DFT (r2SCAN) predicts that Cd$_{3}$Na (space group Fm$\bar{3}$m) has a cell volume V of 353.9 Å³ and a number of formula units Z of 4. PET-MAD-S 1.6 (machine-learned potential) gives In$_{2}$Te (space group R$\bar{3}$m) a unit cell volume (hexagonal axes) of 567.8 Å³ and a number of formula units Z of 6. DFT (PBEsol) gives CdNa$_{4}$As$_{2}$ (space group R$\bar{3}$m) a unit cell volume (hexagonal axes) of 588.5 Å³ and a number of formula units Z of 3. hybrid DFT (HSE06) predicts that CrErTeO$_{6}$ (space group P$\bar{3}$1c) has a unit cell volume (Z = 2) of 216.2 Å³. PET-OMat-S (machine-learned potential) gives FeCuMnGe$_{3}$ (space group Imma) a cell volume V (Z = 4) of 358.7 Å³. DFT (r2SCAN) predicts that ZnLi$_{2}$SiS$_{2}$Te$_{2}$ (space group C2) has a volume of the unit cell (Z = 2) of 374.7 Å³ and a volume per atom of 23.42 Å³. PET-OMAD-S (machine-learned potential) predicts that IrRuNbMg (space group F$\bar{4}$3m) has a cell volume (16 atoms) of 239.6 Å³. DFT (r2SCAN) gives InMg$_{3}$ (space group Pmmm) a volume of the unit cell (4 atoms) of 90.32 Å³. r2SCAN+rVV10 gives PbRaCl$_{4}$ (space group P4/mmm) a unit-cell volume (Z = 1) of 187.9 Å³ and a volume per atom of 31.32 Å³. DFT (r2SCAN) gives HfOS (space group P2$_{1}$3) a unit-cell volume of 183.4 Å³ and a number of formula units Z of 4. DFT (r2SCAN) predicts that Cu$_{3}$Mg$_{2}$Ge (space group R$\bar{3}$m) has a unit cell volume (hexagonal axes) of 261.6 Å³, a number of atoms in the cell of 18 and a volume per atom of 14.53 Å³. DFT (r2SCAN) predicts that chalcopyrite GaCuS$_{2}$ (space group I$\bar{4}$2d) has a volume of the conventional unit cell of 297.3 Å³, a number of formula units Z of 4 and a volume per atom of 18.58 Å³. DFT (r2SCAN) gives MgAgCsSe$_{2}$ (space group P$\bar{4}$m2) a unit cell volume (5 atoms) of 156.8 Å³ and a volume per atom of 31.36 Å³. PET-MAD-S 1.6 (machine-learned potential) predicts that CdNa$_{2}$SiSe$_{4}$ (space group I$\bar{4}$2m) has a unit-cell volume of 447.6 Å³ and a number of formula units Z of 2. DFT (PBEsol) gives BeZnGe2As4 (space group I-42m) a cell volume V (Z = 2) of 334.0 Å³. DFT (PBEsol) gives Nb$_{2}$Fe$_{2}$O$_{7}$ (space group C2/m) a cell volume (Z = 2) of 288.7 Å³. rev-vdW-DF2 predicts that Si4SeS3 (space group P1) has a unit cell volume of 181.2 Å³ and a number of formula units Z of 1. PET-OMat-S (machine-learned potential) gives zincblende ZrC a cell volume of 132.1 Å³ and a number of atoms in the cell of 8. PBE0 predicts that AcNa$_{2}$F$_{5}$ (space group Cmcm) has a unit cell volume (32 atoms) of 497.3 Å³. rVV10 gives Sb$_{4}$S$_{2}$SeTe$_{3}$ (space group Cm) a volume of the conventional unit cell (20 atoms) of 599.3 Å³. r2SCAN+SOC gives BiNbZr (space group Fmmm) a unit cell volume of 538.7 Å³ and a number of atoms in the cell of 24. r2SCAN+rVV10 predicts that LiCu2TaTe4 (space group P-42m) has a unit cell volume (8 atoms) of 215.1 Å³ and a volume per atom of 26.89 Å³. PBE+D3(BJ) predicts that alpha-quartz SiO2 (space group P3121) has a conventional cell volume of 113.4 Å³, a number of atoms in the cell of 9 and a volume per atom of 12.60 Å³. DFT (PBEsol) gives Al$_{4}$In$_{2}$N$_{5}$As (space group P3m1) a cell volume V (12 atoms) of 164.4 Å³.